(NH4)3Ta2(NH)3Cl7 [Cmcm, orthorhombic] by r2SCAN+rVV10 -> mass per unit volume 2.95 g/cm3
Fe2P-type Pt2Ge [P-62m] by r²SCAN -> magnetization M 0.00 μB/atom
C4H20MnN4O18V6 [P-1, triclinic] by r2SCAN + SOC -> MAE per unit volume 0.014 MJ/m³, E_MCA 0.044 meV per magnetic atom, magnetization due to electron spin 0.11 T
In2Ga2Al2PN5 [C2] by PET-MAD-S 1.6 (machine-learned potential) -> ΔHf -0.61 eV/atom
Ba2GaAl4Si3 [P-4m2, tetragonal] by r²SCAN -> reflectance trough wavelength 650 nm, minimum reflectance of the dip 53 %
Li4TaNb3O12 [R3] by MPB, on r2SCAN with the gap of HSE06 -> minimum wavelength for anomalous GVD in a waveguide 622 nm
MgCoSb [R-3m, rhombohedral] by r²SCAN -> bulk modulus K 78 GPa
Sc5Bi3 [Pnma, orthorhombic] by r²SCAN -> occupation n_3d per Sc atom 1.9, occupied Sc 3d band center relative to the Fermi level -1.60 eV, occupation n_6s per Bi atom 1.6, occupied Bi 6s band center relative to the Fermi level -11.65 eV, occupation n_6p per Bi atom 4.0, occupied Bi 6p band center relative to the Fermi level -3.26 eV
Lu6Ge4O17 [P2/c, monoclinic] by r²SCAN -> ion-clamped dielectric constant 3.44, ionic dielectric constant 6.92, n 1.86, birefringence 0.013, optical reflectivity at photon energies below Eg 0.090, high-frequency polarizability α∞ 39.2 Å³ per formula unit
SrZrAs2 [R-3m, rhombohedral] by r2SCAN+rVV10 -> unscreened free-carrier plasma energy ħω_p 1.94 eV, lowest bare plasma energy over all polarisations 1.65 eV, ħω of the lowest plasmon 15.75 eV, solar absorptance αs (opaque) 59 %, T_vis of a 10 nm film 46 %, width of the photon-energy range with hyperbolic dispersion 0.00 eV
Ba6Rh2PBr3 [C2/m, monoclinic] by r2SCAN+rVV10 shifted to the HSE06 gap -> n(0) 2.88, ion-clamped dielectric constant 8.29, refractive index n (λ = 589 nm) 3.29, birefringence in the long-wavelength limit 0.155, refractive-index anisotropy at 589 nm 0.081, direct absorption onset at α = 1 μm⁻¹ 1.48 eV
Cs3TlMn2Br8 [P-3m1, trigonal] by r2SCAN+U+rVV10 -> electron density-of-states effective mass 5.7 m0, 300 K effective density of conduction-band states NC 3.4e+20 per cm³, gap to the next-higher conduction band in the same spin channel 0.14 eV, effective mass (holes) 5.1 m0, density of states effective mass of holes 5.6 m0, effective valence band density of states (300 K) 3.3e+20 per cm³
Al2SbAs [P-4m2] by r²SCAN -> mean static relative permittivity εs 11.0, average polar phonon energy 45 meV, mean phonon energy 27 meV
SrLaTi2O6 [Pc] by r2SCAN+U -> occupation n_2p per O atom 5.0, O 2p-band center vs. VBM (occupied states) -5.02 eV
Cu4In3AlSe8 [P1, triclinic] by r²SCAN (remark: signs depend on the cell's orientation) -> piezoelectric tensor component e21 0.00 C/m², piezoelectric tensor component e22 0.00 C/m², piezoelectric tensor component e23 -0.01 C/m², piezoelectric tensor component e24 0.00 C/m², piezoelectric tensor component e25 -0.09 C/m², piezoelectric tensor component e26 -0.09 C/m²
Ba2V2O7 [P-1, triclinic], Ba 3d5/2 by HSE -> core-level binding energy referenced to the VBM 772.85 eV